Computed values

At the r²SCAN+U level, tetragonal CaMnTi2O6 (P42mc, #105) shows a modulus of elasticity in shear of 104 GPa, a Young's modulus E of 262 GPa, a Poisson coefficient of 0.27, a D_calc of 4.41 g cm⁻³, an incompressibility K of 184 GPa and a universal anisotropy index A^U of 0.09.

According to HSE, monoclinic La2Ta2O7F2 (C2/m, #12) has a calculated lowest direct bandgap of 5.04 eV, a calculated Eg (with SOC) of 4.61 eV and a calculated lowest direct bandgap including spin-orbit interaction of 4.97 eV.

According to r²SCAN+rVV10, AgAlTe2(110) grown on cubic CdSe(110) (remark: not checked against measurements) has a valence band discontinuity ΔEv (positive if higher in AgAlTe2) of 0.76 eV and a conduction band discontinuity ΔEc (positive if higher in AgAlTe2) of 1.42 eV.

At the r²SCAN+U level, double perovskite bismuth iron chromium oxide shows an electron DOS effective mass of 9.4 m_0, a Nc at room temperature of 7.2e+20 cm^-3, an energy of the next same-spin conduction band above the lowest conduction band of 0.00 eV, an energy of the opposite-spin conduction band minimum above the CBM of 0.89 eV, a hole effective mass of 2.1 m_0 and a density of states effective mass of holes of 2.5 m_0.

According to r²SCAN+rVV10, a-Ti0.54Nb0.26W0.2O2.33 (remark: a learned potential made the glass) has a material density of 4.582 g cm⁻³, an elastic modulus of 81.126 GPa, an average coordination number of the cations of 5.423, an average bond length of 1.914 Å and a formation energy per atom of -2.902 eV/atom.

According to r²SCAN, trigonal SrGeTeO6 (P-31c, #163) (remark: without LO-TO splitting) has an ω_max(Γ) of 739 cm^-1.

At the r²SCAN+rVV10 and HSE06 level, orthorhombic Rb2MnS2 (Ibam, #72) shows a static k value of 6.8.

According to PET-OMat-S (machine-learned potential), tetragonal Fe2PtPdGe2 (P4mm, #99) has a V/N of 14.3 Å^3/atom.

At the LDA level, hexagonal Mn5Fe (P-62m, #189) (remark: doubtful: it includes the strain energy of another functional's geometry) shows an E_form of -0.07 eV/atom.

At the HSE06+D3 level, Sr(OH)2 (Pnma) shows a calculated lowest direct bandgap of 6.25 eV, a D_calc of 3.59 g cm⁻³ and a formation energy ΔEcp relative to the most competing phases of -53 meV atom⁻¹.

According to MS2, α-CoI2 (P-3m1) has a site-resolved spin magnetic moment of Co of 2.52 μB.

According to GGA-PBEsol, cubic tin disulfide (Fd-3m, #227) has a V/N of 23.1 Å^3/atom.